{"compound": "Ag2HgF5", "space_group": "C2/c", "method": "DFT-r2SCAN", "magnetic moment per atom [μB/atom]": 0.00}
{"compound": "Pd9Pt2Au", "space_group": "P4/mmm", "method": "DFT-r2SCAN", "average net Bader charge per Pd atom [e]": 0.07, "average net Bader charge per Pt atom [e]": -0.21, "average net Bader charge per Au atom [e]": -0.17}
{"compound": "Sb2SSeTe", "system": "neutral S vacancy (site 1 of 2) in a sheet, 20-atom cell, from the pure elements", "method": "DFT (LDA)", "remark": "doubtful: it includes the strain energy of another functional's geometry", "formation enthalpy [eV]": 1.84}
{"compound": "FeUSe3", "space_group": "Cmcm", "method": "DFT-r2SCAN", "energy above the convex hull [meV atom⁻¹]": 34, "E_coh per atom [eV per atom]": 4.61, "density ρ [g/cm^3]": 8.02, "formation energy per atom including spin-orbit coupling [eV per atom]": -1.067}
{"compound": "T-phase Mg3Mn2Al18", "method": "DFT-r2SCAN", "volume per atom [A^3/atom]": 16.2}
{"compound": "BaMgPdAl", "space_group": "R3m", "system": "Ge substituting for Al, 1 in 8", "method": "DFT-HSE06", "remark": "doubtful: it includes the strain energy of another functional's geometry", "substitution energy E_sub [eV]": -0.48}
{"compound": "indium titanate (In2TiO5)", "space_group": "Pnma", "system": "oxygen self-interstitial, growth conditions most conducive to defect formation", "method": "r²SCAN with HSE06 band edges", "defect formation energy of the +2 charge state for EF at the valence band edge [eV]": 0.49, "defect formation energy of the +1 charge state for EF at the valence band edge [eV]": 1.12, "defect formation energy of the 0 charge state for EF at the valence band edge [eV]": 2.58, "defect formation energy of the -1 charge state for EF at the valence band edge [eV]": 5.40, "defect formation energy of the -2 charge state for EF at the valence band edge [eV]": 7.24}
{"compound": "Sr2IrZn3", "space_group": "Fmmm", "system": "193Ir Mössbauer spectrum", "method": "DFT-r2SCAN", "δ(Ir) relative to metallic Ir [mm/s]": 1.14}